Calculated properties

RhCu3 [#139] / DFT-PBEsol / unit cell volume (8 atoms) 96.17 Å³
PbSiCSn [#25] / MACE-MPA-0 (machine-learned potential) / unit cell volume (8 atoms) 178.6 Å³ / volume per atom 22.32 Å³
Sc2AlN3 [#139] / PET-OMat-S+D3(BJ) (machine-learned potential) / unit cell volume (Z = 2) 124.7 Å³ / volume per atom 10.39 Å³
SrMg2InSn [#107] / DFT-PBEsol / unit cell volume (10 atoms) 272.9 Å³